{"compound": "Ta₂C", "space_group": "Cmce", "method": "DFT-r2SCAN", "conventional cell volume (24 atoms) [Å³]": 331.4}
{"compound": "MnTe", "space_group": "P63/mmc", "method": "SevenNet-0 (machine-learned potential)", "remark": "doubtful: it relaxed to a cell whose proportions differ from the given one's by over 8%", "conventional cell volume [Å³]": 91.56, "number of atoms in the cell": 4}
{"compound": "MgCuP", "space_group": "Pnma", "method": "DFT-r2SCAN", "conventional cell volume [Å³]": 175.5, "number of atoms in the cell": 12, "volume per atom [Å³]": 14.63}
{"compound": "LiBTe2", "space_group": "I-42d", "method": "r²SCAN+rVV10", "conventional cell volume [Å³]": 370.7, "number of atoms in the cell": 16}
{"compound": "Si₃Ge₃N₈", "space_group": "R3̄m", "method": "PET-OMAD-S (machine-learned potential)", "conventional cell volume (hexagonal axes) [Å³]": 380.9, "number of formula units Z": 3}
{"compound": "Sr₃(AsO₄)₂", "space_group": "R3̄m", "method": "r²SCAN+rVV10", "conventional cell volume (hexagonal axes) [Å³]": 534.7, "number of atoms in the cell": 39, "volume per atom [Å³]": 13.71}
{"compound": "Ca₂LaInS₄", "space_group": "P2/m", "method": "DFT-r2SCAN", "conventional cell volume (Z = 1) [Å³]": 205.1}
{"compound": "LiPd₂Al", "space_group": "I4/mmm", "method": "DFT-r2SCAN", "conventional cell volume [Å³]": 107.1, "number of atoms in the cell": 8, "volume per atom [Å³]": 13.39}